DFT results

We ran TM on Cs2HfCl4Br2 in I4/mmm and found that its cell volume V is 566.9 Å³, its number of atoms in the cell is 18 and its volume per atom is 31.49 Å³. When Nb3ZrBi2P2 in P3m1 is calculated with r2SCAN+SOC, the volume of the conventional unit cell (Z = 1) is 161.8 Å³ and the volume per atom is 20.23 Å³. We ran DFT (r2SCAN) on CsAgCdTe2 in I-4m2 and found that its unit cell volume (Z = 2) is 343.9 Å³. When Al2PAs in P3m1 is calculated with DFT (PBE), the cell volume V is 88.62 Å³, the number of formula units Z is 1 and the volume per atom is 22.16 Å³. When HfGe2 in Cmcm is calculated with DFT (PBE), the unit-cell volume (Z = 4) is 217.8 Å³ and the volume per atom is 18.15 Å³. We ran vdW-DF-C09 on MnNi3S4 in P-43m and found that its unit cell volume is 130.1 Å³ and its number of formula units Z is 1. When YMoN2I2 in P21/m is calculated with r2SCAN+D4, the unit cell volume is 300.4 Å³, the number of formula units Z is 2 and the volume per atom is 25.03 Å³. When Ti3B3N in Cmcm is calculated with DFT (r2SCAN), the unit cell volume (Z = 4) is 263.5 Å³. We ran MACE-MPA-0 (machine-learned potential) on HfZrIr2Co2Pb2 in P-4m2 and found that its unit cell volume is 138.2 Å³, its number of atoms in the cell is 8 and its volume per atom is 17.27 Å³. When Cu4Hg2SiGeS4Se4 in P1 is calculated with MACE-MPA-0 (machine-learned potential), the volume of the unit cell is 350.7 Å³ and the number of formula units Z is 1. We ran TM on Fe in Fm-3m (remark: doubtful) and found that its cell volume V is 39.81 Å³ and its number of atoms in the cell is 4. When FeNiRuAl in F-43m is calculated with DFT (r2SCAN), the volume of the conventional unit cell is 200.3 Å³, the number of atoms in the cell is 16 and the volume per atom is 12.52 Å³. We ran r2SCAN+rVV10 on HfRe2N6 in C2/m and found that its unit cell volume is 252.7 Å³ and its number of atoms in the cell is 18. When Ge2STe in I-42d is calculated with CHGNet 0.3.0 (machine-learned potential), the conventional cell volume is 420.8 Å³ and the number of formula units Z is 4. When Sr3Ca5As4 in C2 is calculated with SCAN+rVV10, the cell volume is 699.5 Å³ and the number of formula units Z is 2. We ran BEEF-vdW on Zn2Cd2SSe2Te in Amm2 and found that its volume of the conventional unit cell is 444.0 Å³ and its number of atoms in the cell is 16. We ran DFT (r2SCAN) on LiLa2AgO2Se2 in P-4m2 and found that its cell volume (Z = 1) is 156.2 Å³ and its volume per atom is 19.53 Å³. We ran DFT (r2SCAN) on LaBi2O4Br in P4/mmm and found that its unit-cell volume is 148.6 Å³ and its number of formula units Z is 1. We ran DFT (PBEsol) on wurtzite MgS in P63mc and found that its unit-cell volume is 92.47 Å³, its number of formula units Z is 2 and its volume per atom is 23.12 Å³. When Sb2Se3 in C2/m is calculated with PBE+D3(BJ), the unit cell volume is 522.0 Å³ and the number of formula units Z is 4. We ran PET-MAD-S 1.6 (machine-learned potential) on BiSb3Si6S18 in P3 and found that its conventional cell volume (Z = 1) is 753.2 Å³. When SbGa3P4 in P3m1 is calculated with mBEEF, the conventional cell volume (8 atoms) is 183.5 Å³. We ran hybrid DFT (HSE06) on LaAlSi2 in P-3m1 and found that its volume of the unit cell (8 atoms) is 172.3 Å³. We ran DFT (r2SCAN) on NbRhSb in F-43m and found that its unit cell volume is 237.2 Å³ and its number of formula units Z is 4.